Calculated properties

Crystal & Symmetry & System & Theory & Calculated VBM–CBM gap [eV] \\
\hline
rhombohedral Bi$_{2}$Pb$_{3}$Po$_{2}$S$_{4}$ & R$\bar{3}$m & - & HSE06+D3 & 0.48 \\
hexagonal Co$_{3}$Ge$_{2}$Sn & P$\bar{6}$2m & - & r2SCAN meta-GGA & 0.00 \\
orthorhombic CrHfN$_{4}$Ti$_{2}$ & Cmmm & +1% uniaxial strain along [010] & HSE06 hybrid DFT & 0.00 \\
NbNi12Sb3 & P4/mmm & - & r2SCAN meta-GGA & 0.00 \\
tetragonal AlMg$_{30}$O$_{32}$Sn & P4/mmm & - & HSE06 hybrid DFT & 1.16 \\
monoclinic Cd$_{2}$Cs$_{2}$SSe$_{2}$ & C2/m & - & HSE06 hybrid DFT & 2.37 \\
orthorhombic BaCuLaS$_{3}$ & Cmcm & - & HSE06 hybrid DFT & 2.31 \\
BiCu3O2(SeO3)2Br & Pmmn & - & HSE06 hybrid DFT & 2.93 \\